compound; space group; functional; result
Nb2MoSi2; No. 127; HSE; unit cell volume (Z = 2) 151.4 Å³
Hg2Zn4S5Se; No. 160; CAM-B3LYP; "cell volume V (hexagonal axes, Z = 3) 810.5 Å³; volume per atom 22.51 Å³"